- Nb6PdPt(211) surface [Pm-3]: r²SCAN surface energy 2.48 J/m²
- Hf5N2(100) surface [C2/c]: r²SCAN surface energy 2.32 J/m²